wurtzite BeS in P63mc by r2SCAN => magnetic moment 0.00 μB/atom
brannerite-type CdV2O6 by r2SCAN => magnetic moment 0.00 μB/atom
cubic MnFe2Pd in Fm-3m by r2SCAN => magnetic moment 2.53 μB/atom
orthorhombic AgBi3O4Br2 in Amm2 by r²SCANh => magnetic moment 0.00 μB/atom
monoclinic LiMoO3F in P21/m by HSE06 => magnetic moment 0.00 μB/atom
V2CH in Pbcn by r2SCAN => magnetic moment 0.00 μB/atom
hexagonal LaNi4Sn in P-6m2 by PBEsol => magnetic moment 0.00 μB/atom
orthorhombic Y2WO6 in P212121 by r²SCAN+rVV10 => magnetic moment 0.00 μB/atom
SrP3 in C2/m by r2SCAN => magnetic moment 0.00 μB/atom
trigonal SiAs2O6F2 in P-3 by r²SCAN+rVV10 => magnetic moment 0.00 μB/atom
Tl3TaSe4 in I-43m by r²SCAN+rVV10 => magnetic moment 0.00 μB/atom
tetragonal Hf5Nb2Te4 in I4mm by PBE => magnetic moment 0.00 μB/atom
CaBeC in Pnma by r²SCAN+rVV10 => magnetic moment 0.00 μB/atom
K2NaMoF6 in I4/m by PBE => magnetic moment 0.30 μB/atom
Ac2NCl3 in Ibam by r²SCAN+rVV10 => magnetic moment 0.00 μB/atom
tetragonal KYCr2O6 in P4/mmm, same cell size and shape as RbYCr2O6 by PBE => magnetic moment 0.40 μB/atom
rhombohedral PtCdIn in R-3m by r2SCAN => magnetic moment 0.00 μB/atom
orthorhombic Lu2FeCF2 in Immm by r²SCAN+rVV10 => magnetic moment 0.00 μB/atom
cubic BaCu3S3 in Pm-3n by r2SCAN => magnetic moment 0.00 μB/atom
rhombohedral Al2CrO6 in R3m by r2SCAN => magnetic moment 0.00 μB/atom
tetragonal YThH4 in P4/mmm by r²SCAN+rVV10 => magnetic moment 0.00 μB/atom
tetragonal BeFeF4 in I-4 by r²SCAN+U (remark: the magnetic order is undecided) => magnetic moment 0.67 μB/atom
rhombohedral Li9SbAs2 in R-3m by HSE06 => magnetic moment 0.00 μB/atom
hexagonal Lu2Hf2BS3 in P63/mmc by PBE => magnetic moment 0.00 μB/atom